{"compound": "marcasite iron ditelluride", "space_group": "No. 58", "method": "r2SCAN + spin-orbit coupling", "remark": "The undoped crystal's own electrons and holes change the coefficient by 10 μV/K or more up to 10¹⁹ per cm³ at 600 K and up to 10²⁰ at 900 K, and the second set's often at heavier doping and lower temperature too. Those values hang on the gap, and on giving electrons and holes the same relaxation time. r2SCAN usually makes a gap too narrow", "intrinsic conductivity normalised by the relaxation time τ at 300 K [×10¹⁸ per Ω m s]": 0.00099, "intrinsic conductivity normalised by the relaxation time τ at 600 K [×10¹⁸ per Ω m s]": 0.15, "intrinsic conductivity normalised by the relaxation time τ at 900 K [×10¹⁸ per Ω m s]": 1.1}
{"compound": "CaSc₂Te₄", "space_group": "No. 10", "method": "HSE06 + spin-orbit coupling", "undoped σ/τ along the least conducting axis at 300 K [×10¹⁸ per Ω m s]": 1.5e-05, "undoped σ/τ along the least conducting axis at 600 K [×10¹⁸ per Ω m s]": 0.0090, "undoped σ/τ along the least conducting axis at 900 K [×10¹⁸ per Ω m s]": 0.11}
{"compound": "DyCuSn", "space_group": "P63mc", "method": "HSE06", "intrinsic conductivity normalised by the relaxation time τ at 300 K [×10¹⁸ per Ω m s]": 99, "intrinsic conductivity normalised by the relaxation time τ at 600 K [×10¹⁸ per Ω m s]": 99, "intrinsic conductivity normalised by the relaxation time τ at 900 K [×10¹⁸ per Ω m s]": 100}
{"compound": "Ti₃AlC₂ (titanium aluminum carbide 312)", "space_group": "No. 194", "method": "r2SCAN + spin-orbit coupling", "remark": "The undoped crystal's own electrons and holes change the coefficient by 10 μV/K or more up to 10²¹ per cm³ at 300 K, up to 10²¹ at 600 K and up to 10²¹ at 900 K, and the second set's often at heavier doping and lower temperature too. Those values hang on the overlap, and on giving electrons and holes the same relaxation time. r2SCAN can close a real gap. HSE06 gives these bands no gap", "intrinsic conductivity normalised by the relaxation time τ at 300 K [×10¹⁸ per Ω m s]": 220, "intrinsic conductivity normalised by the relaxation time τ at 600 K [×10¹⁸ per Ω m s]": 230, "intrinsic conductivity normalised by the relaxation time τ at 900 K [×10¹⁸ per Ω m s]": 230}
{"compound": "AuGeP", "space_group": "No. 5", "method": "HSE06 + spin-orbit coupling", "intrinsic conductivity normalised by the relaxation time τ at 300 K [×10¹⁸ per Ω m s]": 2.3e-05, "intrinsic conductivity normalised by the relaxation time τ at 600 K [×10¹⁸ per Ω m s]": 0.021, "intrinsic conductivity normalised by the relaxation time τ at 900 K [×10¹⁸ per Ω m s]": 0.30}
{"compound": "K₂PdC₂", "space_group": "No. 164", "method": "r2SCAN + spin-orbit coupling", "intrinsic a-axis conductivity per unit relaxation time (σa/τ) at T = 900 K [×10¹⁸ per Ω m s]": 0.00099, "c-axis electrical conductivity per relaxation time σ/τ of the undoped material at 900 K [×10¹⁸ per Ω m s]": 0.0065}
{"compound": "Mg₂Rh₅GeB₂", "space_group": "No. 127", "method": "r2SCAN + spin-orbit coupling", "remark": "The undoped crystal's own electrons and holes change the coefficient by 10 μV/K or more up to 10²⁰ per cm³ at 300 K, up to 10²⁰ at 600 K and up to 10²¹ at 900 K, and the second set's often at heavier doping and lower temperature too. Those values hang on the overlap, and on giving electrons and holes the same relaxation time. r2SCAN can close a real gap", "intrinsic conductivity normalised by the relaxation time τ at 300 K [×10¹⁸ per Ω m s]": 150, "intrinsic conductivity normalised by the relaxation time τ at 600 K [×10¹⁸ per Ω m s]": 150, "intrinsic conductivity normalised by the relaxation time τ at 900 K [×10¹⁸ per Ω m s]": 160}
{"compound": "YAsTe", "space_group": "Pnma", "method": "r2SCAN + spin-orbit coupling", "remark": "The undoped crystal's own electrons and holes change the coefficient by 10 μV/K or more up to 10²¹ per cm³ at 300 K, up to 10²¹ at 600 K and up to 10²¹ at 900 K, and the second set's often at heavier doping and lower temperature too. Those values, of which some even have their sign reversed, hang on the overlap, and on giving electrons and holes the same relaxation time. r2SCAN can close a real gap. HSE06 gives these bands no gap", "intrinsic conductivity normalised by the relaxation time τ at 300 K [×10¹⁸ per Ω m s]": 64, "intrinsic conductivity normalised by the relaxation time τ at 600 K [×10¹⁸ per Ω m s]": 71, "intrinsic conductivity normalised by the relaxation time τ at 900 K [×10¹⁸ per Ω m s]": 80}
{"compound": "BaSr₃Ge₂", "space_group": "No. 26", "method": "r2SCAN + spin-orbit coupling", "remark": "The undoped crystal's own electrons and holes change the coefficient by 10 μV/K or more up to 10¹⁸ per cm³ at 600 K and up to 10¹⁹ at 900 K, and the second set's often at heavier doping and lower temperature too. Those values, of which some even have their sign reversed, hang on the gap, and on giving electrons and holes the same relaxation time. r2SCAN usually makes a gap too narrow. HSE06 gives these bands a gap of 0.54 eV", "intrinsic a-axis conductivity per unit relaxation time (σa/τ) at T = 300 K [×10¹⁸ per Ω m s]": 0.0024, "intrinsic a-axis conductivity per unit relaxation time (σa/τ) at T = 600 K [×10¹⁸ per Ω m s]": 0.22, "intrinsic a-axis conductivity per unit relaxation time (σa/τ) at T = 900 K [×10¹⁸ per Ω m s]": 1.2, "conductivity-to-relaxation-time ratio (undoped, b direction, 300 K) [×10¹⁸ per Ω m s]": 0.00035, "conductivity-to-relaxation-time ratio (undoped, b direction, 600 K) [×10¹⁸ per Ω m s]": 0.037, "conductivity-to-relaxation-time ratio (undoped, b direction, 900 K) [×10¹⁸ per Ω m s]": 0.25}
{"compound": "Hg₃BeS₄", "space_group": "No. 121", "method": "HSE06 + spin-orbit coupling", "intrinsic a-axis conductivity per unit relaxation time (σa/τ) at T = 900 K [×10¹⁸ per Ω m s]": 0.0014, "c-axis electrical conductivity per relaxation time σ/τ of the undoped material at 900 K [×10¹⁸ per Ω m s]": 0.0013}
{"compound": "YAsSe", "space_group": "Pnma", "method": "r2SCAN + spin-orbit coupling", "remark": "The undoped crystal's own electrons and holes change the coefficient by 10 μV/K or more up to 10¹⁹ per cm³ at 300 K, up to 10²⁰ at 600 K and up to 10²⁰ at 900 K, and the second set's often at heavier doping and lower temperature too. Those values, of which some even have their sign reversed, hang on the gap, and on giving electrons and holes the same relaxation time. r2SCAN usually makes a gap too narrow", "c-axis electrical conductivity per relaxation time σ/τ of the undoped material at 300 K [×10¹⁸ per Ω m s]": 1.1, "c-axis electrical conductivity per relaxation time σ/τ of the undoped material at 600 K [×10¹⁸ per Ω m s]": 5.0, "c-axis electrical conductivity per relaxation time σ/τ of the undoped material at 900 K [×10¹⁸ per Ω m s]": 10}
{"compound": "Sr₅Ca₃Si₄", "space_group": "No. 6", "method": "HSE06 + spin-orbit coupling", "largest principal value of the undoped σ/τ tensor at 600 K [×10¹⁸ per Ω m s]": 0.0037, "largest principal value of the undoped σ/τ tensor at 900 K [×10¹⁸ per Ω m s]": 0.10, "σ/τ (no doping, second principal direction, T = 600 K) [×10¹⁸ per Ω m s]": 0.0016, "σ/τ (no doping, second principal direction, T = 900 K) [×10¹⁸ per Ω m s]": 0.038, "undoped σ/τ along the least conducting axis at 600 K [×10¹⁸ per Ω m s]": 0.00084, "undoped σ/τ along the least conducting axis at 900 K [×10¹⁸ per Ω m s]": 0.026}
{"compound": "Ge₂TeSe", "space_group": "No. 26", "method": "r2SCAN + spin-orbit coupling", "remark": "The undoped crystal's own electrons and holes change the coefficient by 10 μV/K or more up to 10¹⁹ per cm³ at 600 K and up to 10²⁰ at 900 K, and the second set's often at heavier doping and lower temperature too. Those values hang on the gap, and on giving electrons and holes the same relaxation time. r2SCAN usually makes a gap too narrow. HSE06 gives these bands a gap of 0.36 eV", "intrinsic a-axis conductivity per unit relaxation time (σa/τ) at T = 300 K [×10¹⁸ per Ω m s]": 0.024, "intrinsic a-axis conductivity per unit relaxation time (σa/τ) at T = 600 K [×10¹⁸ per Ω m s]": 1.2, "intrinsic a-axis conductivity per unit relaxation time (σa/τ) at T = 900 K [×10¹⁸ per Ω m s]": 5.4, "conductivity-to-relaxation-time ratio (undoped, b direction, 300 K) [×10¹⁸ per Ω m s]": 0.021, "conductivity-to-relaxation-time ratio (undoped, b direction, 600 K) [×10¹⁸ per Ω m s]": 0.88, "conductivity-to-relaxation-time ratio (undoped, b direction, 900 K) [×10¹⁸ per Ω m s]": 4.3}
{"compound": "RhTaO4", "space_group": "I41md", "method": "r2SCAN + spin-orbit coupling", "remark": "The undoped crystal's own electrons and holes change the coefficient by 10 μV/K or more up to 10¹⁸ per cm³ at 900 K, and the second set's often at heavier doping and lower temperature too. Those values hang on the gap, and on giving electrons and holes the same relaxation time. r2SCAN usually makes a gap too narrow. HSE06 gives these bands a gap of 2.72 eV", "intrinsic conductivity normalised by the relaxation time τ at 600 K [×10¹⁸ per Ω m s]": 3.3e-05, "intrinsic conductivity normalised by the relaxation time τ at 900 K [×10¹⁸ per Ω m s]": 0.0038}
{"compound": "CaMoN3", "space_group": "C2/m", "method": "HSE06 + spin-orbit coupling", "largest principal value of the undoped σ/τ tensor at 900 K [×10¹⁸ per Ω m s]": 0.00092, "σ/τ (no doping, second principal direction, T = 900 K) [×10¹⁸ per Ω m s]": 0.00076, "undoped σ/τ along the least conducting axis at 900 K [×10¹⁸ per Ω m s]": 9.8e-05}
{"compound": "BaTeS2", "space_group": "Imm2", "method": "HSE06 + spin-orbit coupling", "intrinsic a-axis conductivity per unit relaxation time (σa/τ) at T = 900 K [×10¹⁸ per Ω m s]": 0.00028, "conductivity-to-relaxation-time ratio (undoped, b direction, 900 K) [×10¹⁸ per Ω m s]": 0.00022, "c-axis electrical conductivity per relaxation time σ/τ of the undoped material at 900 K [×10¹⁸ per Ω m s]": 0.00014}